Computed values

a constant relaxation time in r2SCAN with spin-orbit coupling gives GaGeTe (R-3m) (temperature: 600) a Seebeck coefficient S at 600 K and zero doping of -177 μV K⁻¹.